Computed values

ordered Sr0.5Ca0.5Bi2O4 (space group Cm) was studied in r²SCAN+D3(BJ), where its unit-cell volume equals 486.1 Å³, its number of atoms in the cell equals 28 and its volume per atom equals 17.36 Å³.
CN2Ti3 (space group P4/nmm) was studied in PBEsol, where its unit cell volume (12 atoms) equals 113.8 Å³.
Within vdW-DF-C09, beta-Ti3Au (space group Pm-3n) is found to have a volume of the unit cell of 128.7 Å³, a number of formula units Z of 2 and a volume per atom of 16.09 Å³.
Within r2SCAN, O12V5W (space group Cmmm) is found to have a unit-cell volume of 364.3 Å³ and a number of atoms in the cell of 36.
Within HSE06, MoNb2Zr (space group P4/mmm) is found to have a cell volume V of 73.68 Å³, a number of formula units Z of 1 and a volume per atom of 18.42 Å³.
Na2W2O7 (sodium ditungstate) (space group Cmc21) was studied in r2SCAN, where its volume of the unit cell (Z = 4) equals 552.6 Å³ and its volume per atom equals 12.56 Å³.
Within HSE06+D3, Pt3S8Sn (space group P-3m1) is found to have a unit cell volume of 239.2 Å³ and a number of formula units Z of 1.
PdSe2 (space group Pa-3) was studied in SevenNet-l3i5 (machine-learned potential), where its volume of the conventional unit cell (Z = 4) equals 246.3 Å³.
ErNaO6Ti2 (space group Pmn21) was studied in r²SCAN+rVV10, where its volume of the conventional unit cell equals 215.0 Å³ and its number of atoms in the cell equals 20.
AsGePSnZn (space group P1) was studied in LDA, where its cell volume (5 atoms) equals 104.4 Å³ and its volume per atom equals 20.89 Å³.
Within r2SCAN, Li2S4SiZn (space group I-42m) is found to have a cell volume V (16 atoms) of 305.4 Å³ and a volume per atom of 19.09 Å³.
Within OFR2, RhGe (rhodium germanide) (space group Pnma) is found to have a unit cell volume of 119.4 Å³ and a number of formula units Z of 4.
Within r2SCAN, HfIr5In4 (space group P4/mmm) is found to have a cell volume of 169.6 Å³ and a number of atoms in the cell of 10.
Hf2S (dihafnium sulfide) (space group P63/mmc) was studied in PBEsol, where its unit cell volume (Z = 2) equals 113.1 Å³ and its volume per atom equals 18.86 Å³.
Within LDA, BN (boron nitride) (space group P-6m2) is found to have a volume of the unit cell of 34.45 Å³ and a number of formula units Z of 2.
Within LDA, AlAuI4 (space group I-4) is found to have a unit cell volume (Z = 2) of 422.8 Å³.
GeSi5V2W (space group C2) was studied in r2SCAN, where its unit cell volume equals 236.1 Å³ and its number of atoms in the cell equals 18.
Within r2SCAN, Ge2SSe (space group P4/mmm) is found to have a volume of the conventional unit cell of 83.66 Å³ and a number of formula units Z of 1.
In2P2Sr (space group R-3m) was studied in r2SCAN, where its volume of the conventional unit cell (hexagonal axes) equals 396.7 Å³ and its number of formula units Z equals 3.
Cd4SbSn (space group P4/mmm) was studied in LDA, where its unit-cell volume equals 152.1 Å³ and its number of atoms in the cell equals 6.
Al2La2O10Sr3 (space group I4/mmm) was studied in r2SCAN, where its unit cell volume (34 atoms) equals 446.1 Å³ and its volume per atom equals 13.12 Å³.
MgCdTe2 (space group P-4m2) was studied in PBEsol, where its unit cell volume equals 135.2 Å³ and its number of atoms in the cell equals 4.
Cs2F2O2Sn (space group I4/mmm) was studied in r2SCAN, where its cell volume equals 263.1 Å³ and its number of atoms in the cell equals 14.
Hf2InN (space group R3m) was studied in HSE06, where its volume of the conventional unit cell (hexagonal axes) equals 201.7 Å³ and its number of atoms in the cell equals 12.